DFT results

formula	space group	functional	result
LaCrF$_6$	R$\bar{3}$m	r²SCAN + SOC	magnetic anisotropy constant K -0.090 MJ/m³; magnetic anisotropy energy (MAE) -0.054 meV per magnetic atom; spin contribution to the magnetization 0.36 T
CaMn$_4$Ga$_8$	I4/mmm	r²SCAN + SOC	magnetic anisotropy constant K -0.53 MJ/m³; magnetic anisotropy energy (MAE) -0.17 meV per magnetic atom
Sr3Mn2Cu2As4	P-3m1	r²SCAN + SOC	magnetic anisotropy constant K -0.28 MJ/m³; magnetic anisotropy energy (MAE) -0.22 meV per magnetic atom
VRhGe	Pnma	r²SCAN + SOC	magnetic anisotropy constant K 0.41 MJ/m³; magnetic anisotropy energy (MAE) 0.11 meV per magnetic atom
NbVB$_4$	Immm	r²SCAN + SOC	magnetic anisotropy constant K 0.046 MJ/m³; magnetic anisotropy energy (MAE) 0.015 meV per magnetic atom
MnNi$_2$Pd$_9$	P4/mmm	r²SCAN + SOC	magnetic anisotropy constant K -0.28 MJ/m³; magnetic anisotropy energy (MAE) -0.10 meV per magnetic atom; spin contribution to the magnetization 0.61 T
CrV2Te6	C2/m	r²SCAN + SOC	magnetic anisotropy constant K 0.19 MJ/m³; spin contribution to the magnetization 0.26 T
Ni$_5$Pd$_7$	C2/m	r²SCAN + SOC	magnetic anisotropy constant K 0.74 MJ/m³; magnetic anisotropy energy (MAE) 0.15 meV per magnetic atom; μ₀H_a 3.7 T; κ (magnetic hardness) 1.93; theoretical (BH)_max 50 kJ/m³; spin contribution to the magnetization 0.50 T
MnRh$_6$SiAs$_3$	P$\bar{6}$m2	r²SCAN + SOC	magnetic anisotropy constant K 0.13 MJ/m³; magnetic anisotropy energy (MAE) 0.13 meV per magnetic atom; μ₀H_a 0.93 T; κ (magnetic hardness) 1.17; theoretical (BH)_max 23 kJ/m³; spin contribution to the magnetization 0.34 T
Cr$_4$SiSe$_8$	F$\bar{4}$3m	r²SCAN + SOC	magnetic anisotropy constant K -0.019 MJ/m³; magnetic anisotropy energy (MAE) -0.0083 meV per magnetic atom
YFe$_3$Ge$_2$	C2/m	r²SCAN + SOC	magnetic anisotropy constant K 0.30 MJ/m³; magnetic anisotropy energy (MAE) 0.060 meV per magnetic atom; μ₀H_a 0.84 T; κ (magnetic hardness) 0.68; theoretical (BH)_max 164 kJ/m³; spin contribution to the magnetization 0.91 T
W2MnFe3	P63/mmc	r²SCAN + SOC	magnetic anisotropy constant K -18.9 MJ/m³; magnetic anisotropy energy (MAE) -2.2 meV per magnetic atom; spin contribution to the magnetization 0.33 T